Computed values

| compound | theory | remark | photoemission threshold [eV] |
|---|---|---|---|
| SiO2 on Si(111), graded model | r²SCAN with dielectric-dependent hybrid r²SCAN band edges | the glass was annealed by switching bonds; doubtful; this method missed its lab check | 4.30 |